compound  space group  functional  result
AlZnAsSe  #160  HSE06+D3  unit cell volume (hexagonal axes, 12 atoms) 265.3 Å³
V3Ca4O10  #139  r²SCAN  cell volume 384.2 Å³; number of formula units Z 2
SnAlNaO4  #82  HSE06  unit-cell volume (14 atoms) 220.9 Å³
Ni6O7  P-1  r²SCAN  cell volume V 243.9 Å³; number of atoms in the cell 26
NaBi2InO6  R3  r²SCAN  volume of the unit cell (hexagonal axes, 30 atoms) 418.8 Å³; volume per atom 13.96 Å³
Ba2Mg9In3  C2/c  r²SCAN  volume of the conventional unit cell 1480 Å³; number of atoms in the cell 56
full-Heusler Ru2TiGe  -  PET-OMAD-S (machine-learned potential)  conventional cell volume 216.8 Å³; number of atoms in the cell 16
YAgIn3  I4mm  r²SCAN  unit cell volume 242.9 Å³; number of formula units Z 2